Simulation summary

Ge5Si3 [P-4m2] by PBEsol → cell volume per atom 21.7 A^3/atom
Dy2Hf2O7 [Fd-3m] by r2SCAN → bulk modulus 187 GPa
Nb2MoRu5B2 [P4/mbm] by r2SCAN → Im ε_inter at ħω = 0.5 eV 4.7, Im ε_inter at ħω = 0.75 eV 6.1, Im ε_inter at ħω = 1 eV 17, Im ε_inter at ħω = 1.25 eV 27, Im ε_inter at ħω = 1.5 eV 31, Im ε_inter at ħω = 2 eV 33
CrO2F2 [P21/c] by r2SCAN+rVV10 → average atomic basin volume of chromium from Bader analysis 6.4 Å3, average atomic basin volume of oxygen from Bader analysis 14.9 Å3, average atomic basin volume of fluorine from Bader analysis 12.5 Å3
Nb2V4Co3C3 [C2/c] by r2SCAN → cell volume per atom 11.5 A^3/atom
K2LiReO4 [I-4] by r2SCAN → electron band mass 7.10 m_e
Mn6NiRh [P4/mmm] by r2SCAN → (ρλ)_max (worst transport axis) 18.0 ×10⁻¹⁶ Ω m², transport spin polarization -42 %
SrCa5Mg4 [P4/mmm] by r2SCAN → main component Vzz of the EFG tensor at Sr -1.56 ×10²¹ V/m², quadrupole asymmetry parameter for strontium 0.00, magnitude of the Sr quadrupole coupling constant 11.5 MHz, highest nuclear quadrupole resonance frequency of strontium 1.92 MHz
LaCuGa [P63/mmc] by r2SCAN → main component Vzz of the EFG tensor at La -5.90 ×10²¹ V/m², quadrupole asymmetry parameter for lanthanum 0.00, magnitude of the La quadrupole coupling constant 29.4 MHz, highest nuclear quadrupole resonance frequency of lanthanum 6.29 MHz, main component Vzz of the EFG tensor at Cu 7.70 ×10²¹ V/m², quadrupole asymmetry parameter for copper 0.00
PdGeSeS2 [C2/m], V_Pd by DD-RSH-CAM (remark: further charges may be stable) → (+/0) charge transition level above the VBM 0.51 eV, (+/0) charge transition level below the CBM 1.96 eV, (0/−) charge transition level above the VBM 1.14 eV, (0/−) charge transition level below the CBM 1.34 eV, (−/2−) charge transition level above the VBM 1.53 eV, (−/2−) charge transition level below the CBM 0.95 eV
Y10Bi3Sb3 [P-62m] by r2SCAN+rVV10 → second-order elastic constant C11 132 GPa, second-order elastic constant C12 55.3 GPa, second-order elastic constant C13 30.3 GPa, second-order elastic constant C33 121 GPa, second-order elastic constant C44 35.8 GPa
Tl3Al2F9 [R-3c] by r2SCAN → E_hull 29 meV/atom, energy of cohesion 4.57 eV/atom, calculated density 6.44 g/cm^3, DFT+SOC formation energy -3.001 eV/atom